{"formula": "Zr3CdAl3", "sg": "P-6m2", "case": "no spin", "xc": "r2SCAN", "D_calc [g/cm³]": 5.69, "E_coh [eV/atom]": 4.46, "density of states at the Fermi level [per eV per atom]": 0.76}
{"formula": "LiSi2BO6", "sg": "C2", "xc": "PBE", "D_calc [g/cm³]": 2.53, "ΔE vs. competing phases [meV per atom]": 37, "E_coh [eV/atom]": 6.17}